Simulation summary

[DFT (LDA)] La2Ni3Si2 (#12), (0 0 1) facet, 11.9-Å-thick slab: electronic density of states near the Fermi level (within about 0.2 eV) = 0.710 states/eV per atom
[DFT-r2SCAN] CdSnBi2 (#122), (2 1 3) facet: surface energy γ = 0.4 J/m2
[DFT-HSE06] TiRu4Si3 (#47): calculated band-gap energy = 0.0 eV
[DFT-r2SCAN] YNpO4(OH)2 (#2): ⟨V_Bader⟩(Y) = 12.8 Å^3, ⟨V_Bader⟩(Np) = 13.4 Å^3, ⟨V_Bader⟩(O) = 15.5 Å^3, ⟨V_Bader⟩(H) = 2.4 Å^3
[DFT-r2SCAN] Mg2VPt9 (P4/mmm): ħω_p = 3.90 eV, root mean square (RMS) electron velocity on the Fermi surface = 3.16 ×10⁵ m/s, product of electrical resistivity ρ and carrier mean free path λ = 11.4 ×10⁻¹⁶ Ω m², lowest plasma frequency ωp = 2.98 eV, largest intraband plasma frequency = 4.28 eV, ρλ along the most favorable axis = 9.55 ×10⁻¹⁶ Ω m²
[r2SCAN+rVV10] TlEu2S3 (#164): total DOS at the Fermi energy calculated with SOC = 1.21 per eV per atom
[GLLB-SC] LiZnCl3 (Cmc21): harmonic mean of the directional hole effective masses = 1.457 m₀
[DFT-HSE06] RbScO2 (#194), at p = 4.5 GPa: calculated minimum direct band gap = 5.610 eV
[DFT-r2SCAN] Co2ZrGe (#225): interband contribution to ε2 at 0.5 eV = 8.4, interband contribution to ε2 at 0.75 eV = 6.9, interband contribution to ε2 at 1 eV = 8.7, interband contribution to ε2 at 1.25 eV = 8.7, interband contribution to ε2 at 1.5 eV = 7.7, interband contribution to ε2 at 2 eV = 13
[DFT-r2SCAN] amorphous Si0.484N0.516:H (38 at.% H, 2.031 g/cm3) (remark: a learned potential made the glass): static relative permittivity = 5.375
[DFT-HSE06] Ta2MoS4Se2 (#187), +3% (0001) biaxial strain, out-of-plane dimension fixed: calculated band-gap energy = 0.0 eV
[r2SCAN+rVV10] Rb2CrF5 (#62), (1 0 3) facet: surface energy γ = 0.4 J/m2